{"formula": "La₃Tl₃S₃Te₂Se", "sg": "Cm, #8", "xc": "WC", "remark": "doubtful: it includes the strain energy of another functional's geometry", "energy of mixing from LaTlSSe and LaTlSTe in the R3m structure [meV/atom]": 2.531}